Calculated properties

Q: What does DFT (PBE) give for CoPd3Bi4 (No. 36)?
A: The unit cell volume (32 atoms) is 680.6 Å³ and the volume per atom is 21.27 Å³.

Q: What does r2SCAN+rVV10 give for GaAlS3 (Pnma)?
A: The unit cell volume is 410.2 Å³ and the number of atoms in the cell is 20.

Task: estimate the r2SCAN meta-GGA result for Ca4AgSnN2 (No. 38).
Answer: unit cell volume 340.2 Å³ and number of formula units Z 2

Task: estimate the SevenNet-0 (machine-learned potential) result for BaSrCdLaTe4 (No. 10).
Answer: unit cell volume 293.3 Å³, number of atoms in the cell 8 and volume per atom 36.66 Å³

Q: What does DFT-LDA give for Ni6GaSi (P4/mmm)?
A: The unit cell volume (8 atoms) is 82.79 Å³.

Q: What does r2SCAN meta-GGA give for BaTiTeO6 (No. 62)?
A: The unit cell volume (36 atoms) is 471.6 Å³.

Task: estimate the r2SCAN+D3(BJ) result for Y2ZnGe (No. 12).
Answer: unit cell volume (Z = 2) 175.2 Å³

Q: What does PET-OMat-S (machine-learned potential) give for LuCrB4 (No. 65)?
A: The unit cell volume is 225.6 Å³ and the number of formula units Z is 4.